Simulation summary

PET-OMAD-S+D3(BJ) (machine-learned potential) predicts that 2H-AgAlO2 has a mean κ_lat (T = 300 K) of 48.51 W m⁻¹ K⁻¹, a lattice thermal conductivity perpendicular to the c axis at 300 K of 53.30 W m⁻¹ K⁻¹, a c-axis lattice thermal conductivity at 300 K of 38.93 W m⁻¹ K⁻¹ and an isotropic average of the lattice thermal conductivity tensor at 300 K in the absence of isotopic disorder of 49.18 W m⁻¹ K⁻¹.
r2SCAN meta-GGA gives Mg2InSn2 [No. 127] a real part of the dielectric constant at a wavelength of 633 nm of -32 and an imaginary relative permittivity (2nk) at 633 nm of 43.
r2SCAN meta-GGA predicts that Zr6VBi2 [P-62m] has a crystal density of 8.21 g/cm^3.
HSE06 hybrid DFT gives Sr8RuIr3 [No. 221] a volume of 32 Å3/atom.